We ran r2SCAN on ilmenite-type calcium metaplumbate (R-3) and found that its total magnetic moment is 0.00 μB per formula unit.
We ran r2SCAN on tetragonal NiRhAl2 (P4/mmm) and found that its total magnetic moment is 0.00 μB per formula unit.
When tetragonal KMoPO5Cl (P4/nmm) is calculated with r2SCAN (remark: other calculations of this phase find no net moment), the total magnetic moment is 1.00 μB per formula unit.
When orthorhombic Hf3HgN (Cmcm) is calculated with r2SCAN, the total magnetic moment is 0.00 μB per formula unit.
When Pr6Fe13In (I4/mcm) is calculated with r2SCAN (remark: 4f moments left out; the magnetic order is undecided), the total magnetic moment is 0.00 μB per formula unit.
We ran HSE06 on monoclinic TiCr2S6 (C2/m) (remark: another spin order may be lower) and found that its total magnetic moment is 4.61 μB per formula unit.
When hexagonal CsLuS2 (P6_3/mmc) is calculated with r²SCAN+rVV10, the total magnetic moment is 0.00 μB per formula unit.
When Fe10GaAl5 (I422) is calculated with r2SCAN (remark: the magnetic order is undecided), the total magnetic moment is 23.80 μB per formula unit.
We ran HSEsol on Cu2SiSe3 (Cc) and found that its total magnetic moment is 0.00 μB per formula unit.
When LuGaO3 (R-3) is calculated with r2SCAN, the total magnetic moment is 0.00 μB per formula unit.
When orthorhombic DyCo2NiB2 (Cmmm) is calculated with r2SCAN (remark: 4f moments left out), the total magnetic moment is 0.00 μB per formula unit.
We ran r²SCAN+U on monoclinic AgV6O15 (Cm) and found that its total magnetic moment is 1.00 μB per formula unit.